At the LDA level, SrCaSb₄O₈ (Cm, no. 8) (remark: doubtful) shows a mean electron mass of 0.90 m_e. According to r2SCAN+rVV10, C₁₀H₈N₆O₄Tl₂ (P2₁/c, no. 14) has a mean electron mass of 5.70 m_e. At the r2SCAN+rVV10 level, PbInBr₂Cl (Cmcm, no. 63) shows a mean electron mass of 0.46 m_e. At the r2SCAN+rVV10 level, Rb2PdWS4 (Fddd) shows a mean electron mass of 2.30 m_e.